## Sc5CuZn4 (P4/mmm)
r²SCAN results
real part ε_1 of the complex permittivity for 633 nm light: 1.1
imaginary part of the dielectric function at 633 nm: 15